Computed values

Within DFT-PBEsol, TaNb2Rh3 (P4/mmm) (remark: without LO-TO splitting) is found to have a highest-frequency Γ mode without LO–TO splitting of 219 cm^-1.